Simulation summary

According to r2SCAN with HSE06 band edges, a Li substitutional on Sr (LiSr) in BaSr2O3 (Immm) (remark: further charges may be stable) has an emission width at 300 K (electron capture at charge 0) of 0.52 eV.

At the r2SCAN with HSE06 band edges level, Cd on Bi's site in BiCdS2Br (C2/m) shows an emission width at 300 K (electron capture at charge 0) of 0.49 eV.

At the r2SCAN with HSE06 band edges level, an As substitutional on Si (AsSi) in chalcopyrite ZnSiP2 (I-42d) shows an emission width at 300 K (hole capture at charge 0) of 0.25 eV.

At the r2SCAN with HSE06 band edges level, a Ba substitutional on Rb (BaRb) in 6H-RbMgF3 (Wyck. 2b, frac. coords. 0 0 0.25) (remark: further charges may be stable) shows an emission width at 300 K (hole capture at charge 0) of 0.75 eV.

According to r2SCAN with HSE06 band edges, an O monovacancy (VO) in Cd2BeO3 (Cmc2_1) (position 4a, x/a = 0, y/b = 0.41, z/c = 0.16) (remark: further charges may be stable) has an emission width at 300 K (hole capture at charge +1) of 0.42 eV.

According to DD-RSH-CAM, Ge on S's site in zinc-blende ZnS (F-43m) has an emission width at 300 K (electron capture at charge +1) of 0.45 eV.

According to DD-RSH-CAM, a H interstitial (H_i) in tetragonal PbTiO3 has an emission width at 300 K (hole capture at charge 0) of 0.74 eV.

At the r2SCAN with HSE06 band edges level, a Cl substitutional on Se (ClSe) in pyrite-type MgSe2 (remark: further charges may be stable) shows an emission width at 300 K (electron capture at charge 0) of 0.37 eV.

According to r2SCAN with HSE06 band edges, a Sr monovacancy (VSr) in Sr2In2O5 (C2/m) (remark: further charges may be stable) has an emission width at 300 K (electron capture at charge -1) of 0.58 eV.

According to r2SCAN with HSE06 band edges, a H monovacancy (VH) in KNa2O(OH) (I4mm) (remark: further charges may be stable) has an emission width at 300 K (electron capture at charge 0) of 0.61 eV.

According to r2SCAN with HSE06 band edges, Tb on Mg's site in MgBeO2 (Pna21) (remark: further charges may be stable) has an emission width at 300 K (hole capture at charge 0) of 0.81 eV.

At the r2SCAN+rVV10 with HSE06 band edges level, a Ca substitutional on La (CaLa) in LaPS4 (I4_1/acd) (position 8a, x/a = 0, y/b = 0.25, z/c = 0.38) shows an emission width at 300 K (electron capture at charge 0) of 0.50 eV.